Computed values

formula & space group & theory & field gradient Vzz (Al) [×10²¹ V/m²] & field gradient's asymmetry (Al) & quadrupole coupling size (Al) [MHz] & highest NQR line (Al) [MHz] \\
\hline
Ga$_8$Al & P$\bar{1}$ & r²SCAN & -2.44 & 0.28 & 8.66 & 2.56 \\